Computed values

1. HfS2 (P63/mmc), Al on Hf's site, in the growth that favours it most: r2SCAN+rVV10 with HSE06 band edges defect formation energy of the +1 charge state for EF at the valence band edge 1.49 eV, defect formation energy of the 0 charge state for EF at the valence band edge 1.58 eV, defect formation energy of the -1 charge state for EF at the valence band edge 1.99 eV
2. Rb₂MnCrS₄ (Fddd): r2SCAN+rVV10 calculated direct gap Eg^dir 0.76 eV
3. La₂Rh₂AuSi₃ (Amm2): r²SCAN resistivity × MFP, worst axis 21.1 ×10⁻¹⁶ Ω m²
4. CrNiPd14 (Amm2): r²SCAN mean atomic volume 14.7 A^3/atom
5. RuWO₅ (Amm2), +1.5% biaxial strain in the (100) plane, other dimensions held: PBEsol+DMFT maximum PM-phase persistent d-shell moment 0.173 μB, largest unscreened (instantaneous) d-shell local moment 1.550 μB, ratio of the quasiparticle effective mass to the band mass 1.192
6. Th₂OsInPb (P2₁/m): r²SCAN σ_abs/V for a small spherical nanoparticle in water at λ = 400–700 nm 14 μm²/μm³, σ_abs/V for a small spherical nanoparticle in water at λ = 700–1350 nm 4.0 μm²/μm³
7. USb₂O₆ (C2/m): r2SCAN+D4 net magnetic moment μ 0.00 μB/atom
8. NiRhIr2 (Pmm2): r²SCAN density of states at the Fermi level 0.96 per eV per atom